DFT results

Formula  Symmetry  Theory  V–neighbour distance averaged over the 4 closest atoms [Å]
orthorhombic C<sub>4</sub>SiTiV<sub>2</sub>  Pmm2  r²SCAN  1.942